{"compound": "CuZn₂Ga₆", "space_group": "R3", "method": "r2SCAN", "formation energy relative to the convex hull [meV per atom]": 143, "cohesive energy [eV per atom]": 2.55, "density of states at the Fermi level [per eV per atom]": 0.30, "Sommerfeld parameter γ from the bare DOS at EF [mJ/(mol K²)]": 6.39, "mass density [g/cc]": 6.60}